Computed values

formula & space group & system & functional & remark & result \\
\hline
Pb2GeF8 & C2/m & - & r²SCAN & - & volume per atom 15.6 Å^3/atom \\
orthorhombic SnInBa$_{2}$S$_{5}$ & No. 36 & - & r²SCAN+rVV10 & - & bare plasma frequency ω$_{pl}$ 2.31 eV; square root of the mean-square Fermi velocity 6.93 ×10⁵ m/s; ρ·λ 66.7 ×10⁻¹⁶ Ω m²; lowest Drude plasma frequency 0.83 eV; ω$_{p}$,max 3.71 eV; resistivity–mean free path product along the best axis 28.2 ×10⁻¹⁶ Ω m² \\
BiInTeS2 & P21/m & Te vacancy & r²SCAN+rVV10 with HSE06 band edges & further charges may be stable & E(2+/0) - E$_{VBM}$ 0.85 eV; E$_{CBM}$ - E(2+/0) 0.76 eV \\
hexagonal AlMo$_{2}$Nb$_{2}$C$_{3}$ & No. 194 & - & r²SCAN & - & Mo–C nearest-neighbor distance 2.08 Å; Nb–C nearest-neighbor distance 2.22 Å; Mo–Al nearest-neighbor distance 2.85 Å \\